Computed values

InSnP (P3m1, no. 156) was studied in PBEsol, Reuss's bound at 300 K, where its Reuss lower bound on the bulk modulus at T = 300 K from GGA-PBEsol equals 52 GPa.